[WC] Sr2NiTaO6 (strontium nickel tantalum oxide) (space group I4/m, tetragonal): average DOS within approximately ±0.4 eV of the Fermi level = 0.176 states/eV per atom, near-EF spin polarization = 57.94 %, largest atomic spin magnetic moment = 0.813 μ_B
[r2SCAN+rVV10] Fddd TiGe2(111) on Fm-3m HfO2(110) (remark: this method failed a lab check: work of separation): interface separation energy = 0.78 J m-2
[r2SCAN with HSE06 band edges] 4H-SiC, Mg interstitial, in the growth environment that most promotes this defect (remark: further charges may be stable): formation energy (charge +2, Fermi level at VBM) = 1.99 eV, formation energy (charge +1, Fermi level at VBM) = 4.94 eV, formation energy (charge 0, Fermi level at VBM) = 8.04 eV
[r2SCAN+rVV10 shifted to the HSE06 gap] F2 Mn1 N2 (space group C2/m, monoclinic): static refractive index n(0) = 1.46, electronic contribution to the dielectric constant = 2.13, refractive index at 589 nm = 1.47, Δn(λ → ∞) = 0.107, Δn(589 nm) = 0.111, Abbe number = 76
[r2SCAN meta-GGA] As1 K2 O8 P1 Sr2 (space group Amm2, orthorhombic), constrained to the Sr2Ag2AsPO8 lattice: average nearest-neighbor distance = 1.830 Å, d_avg (K site to first-shell neighbours) = 2.501 Å
[r2SCAN meta-GGA] Ba-Mg-Ga compound BaMg6Ga2 (space group P4/mmm, tetragonal): imaginary part of the interband dielectric function at 0.5 eV = 61, imaginary part of the interband dielectric function at 0.75 eV = 38, imaginary part of the interband dielectric function at 1 eV = 33, imaginary part of the interband dielectric function at 1.25 eV = 44, imaginary part of the interband dielectric function at 1.5 eV = 33, imaginary part of the interband dielectric function at 2 eV = 21
[r2SCAN+rVV10] tetragonal CoGa3(001) on tetragonal Cu2CdGeTe4(001): shortest nearest-neighbour distance across the interface = 2.41 Å, dipole-induced potential shift at the interface = 0.0263 eV
[r2SCAN+rVV10] Na2BaH4 (sodium barium hydride) (space group Cmcm, orthorhombic): DOS effective mass md* of the conduction band = 1.3 m0, effective density of states in the conduction band at 300 K = 3.6e+19 cm⁻³, energy distance from the lowest conduction band to the next = 0.00 eV, hole effective mass = 2.1 m0, hole DOS effective mass = 4.5 m0, hole effective density of states (Nv) at 300 K = 2.4e+20 cm⁻³
[HSE06 hybrid DFT] KV(SO4)2 (space group C2/m): electronic contribution to the dielectric constant = 2.59, refractive index = 1.61, optical anisotropy Δn = 0.103, R (below Eg) = 0.055, electronic dipole polarizability = 13.7 Å³ per formula unit
[r2SCAN with spin–orbit coupling] SrZr2F10 (strontium zirconium fluoride) (space group C2/c, monoclinic), conduction electrons: peak thermoelectric power factor per relaxation time at 300 K = 6.6 ×10¹⁰ W/(m K² s), peak thermoelectric power factor per relaxation time at 600 K = 12 ×10¹⁰ W/(m K² s), peak thermoelectric power factor per relaxation time at 900 K = 13 ×10¹⁰ W/(m K² s)
[r2SCAN+rVV10] Na3Ba2Th3F18 (space group Im-3m), (310) surface (remark: may be polar): surface energy per unit area = 0.8 J m-2
[HSE06 hybrid DFT] Cu2 Hf1 Se1 Te2 (space group C2/m, monoclinic): calculated band gap = 0.9 eV
[r2SCAN meta-GGA] Sc-Zr compound Sc3Zr (space group Pmm2, orthorhombic): calculated band gap = 0.0 eV
[r2SCAN-L] Ta-Co-Ni compound Ta2CoNi3 (space group R-3m, rhombohedral): calculated band gap = 0.0 eV
[r2SCAN meta-GGA] Lu-Fe-Al compound LuFe4Al8 (space group I4/mmm, tetragonal): Lu 5d contribution to N(EF) in states per eV per Lu atom = 0.49, Lu 4f contribution to N(EF) in states per eV per Lu atom = 0.003, Fe 3d contribution to N(EF) in states per eV per Fe atom = 0.83, Al 3p contribution to N(EF) in states per eV per Al atom = 0.18
[r2SCAN meta-GGA] Sc-Co-Rh compound Sc4CoRh (space group C2/c, monoclinic): maximum local spin magnetic moment μ_spin within a sphere = 0.51 μ_B